DFT results

r²SCAN predicts that SrSc2O4 in Fd-3m has a mean longitudinal polar phonon of 72 meV.
r²SCAN predicts that BiCdIrO6 in P-31c has a mean electron effective mass of 0.89 m_e.
r²SCAN predicts that Sc2MgHfN in P4/mmm has a wavelength (dip in reflectance) of 570 nm and a reflectance (dip in reflectance) of 45 %.
r²SCAN predicts that TaCoNi4 in F-43m has a sizes of spin moments (with spin-orbit coupling, Ta) of 0.17 μB, a sizes of spin moments (with spin-orbit coupling, Co) of 1.78 μB, a sizes of spin moments (with spin-orbit coupling, Ni) of 0.21 μB and a net spin moment (with spin-orbit coupling) of 2.15 μB per formula unit.
r²SCAN predicts that monoclinic Sr3Cu2In3 in C2/m, no. 12 has a shear modulus of 17.8 GPa, a Young's modulus of 45.8 GPa, a Poisson ratio of 0.29, a density of 5.42 g/cm³, a hydrostatic bulk modulus of 35.1 GPa and a universal anisotropy index of 2.2.
r2SCAN0 predicts that CdPd7BrF15 in R3 has a formation energy of -1.7 eV/atom.
r2SCAN+rVV10 gives monoclinic Ba3YAs3 in P2_1/c, no. 14 a field gradient Vzz (Y) of 5.95 ×10²¹ V/m² and a field gradient's asymmetry (Y) of 0.44.
PBEsol predicts that a neutral v_In center (next to 3 As and 1 Sb) in orthorhombic In8PAs6Sb in Fmm2, no. 42 (32-atom cell, from the pure elements) (remark: doubtful) has a formation energy of 2.7 eV.
r²SCAN gives tetragonal Cu4Au5Zn in P4/mmm, no. 123 a colour CIELAB (L*) of 87, a colour CIELAB (a*) of 3, a colour CIELAB (b*) of 16 and a colour CIELAB (C*) of 17.
HISS gives monoclinic Pd8Cd5Au3Bi2 in Cm, no. 8 a calculated band gap of 0.0 eV.
r²SCAN gives monoclinic LaCuTeS in P2_1/c, no. 14 a bulk over shear modulus of 1.89, a longitudinal sound speed of 4.19 km/s, a transverse sound speed of 2.33 km/s, a mean sound speed of 2.60 km/s, a Debye temperature of 269 K and a minimum lattice thermal conductivity of 0.60 W/(m K).
r2SCAN shifted to the HSE06 gap predicts that orthorhombic Pd2GeO6 in Pnnm, no. 58 has a calculated onset above band gap of 0.24 eV, an onset of direct absorption at 10 per μm of 2.43 eV, a direct absorption at 589 nm of 2.7 per μm and an efficiency of an ideal solar cell 0.5 μm thick by direct absorption of 18.9 %.
r²SCAN gives orthorhombic Ca2NiIrSn2 in Ibam, no. 72 a calculated band gap of 0.0 eV.
r²SCAN gives orthorhombic BaPt5Sn3 in Cmcm, no. 63 a resistivity times mean free path along worst axis of 37.0 ×10⁻¹⁶ Ω m².
r²SCAN predicts that Ba3Sc2O7 in I4/mmm has a lattice constant a of 4.179 Å, a lattice constant c of 21.68 Å, a density of 5.385 g/cm³ and a mean distance to the nearest neighbour of 2.259 Å.
r2SCAN with HSE06 band edges gives a Sr_i center in matlockite-type strontium fluorochloride in P4/nmm, no. 129 (remark: further charges may be stable) a transition level above valence band (+2/+1) of 5.75 eV, a transition level below conduction band (+2/+1) of 1.62 eV, a transition level above valence band (+1/0) of 6.60 eV and a transition level below conduction band (+1/0) of 0.77 eV.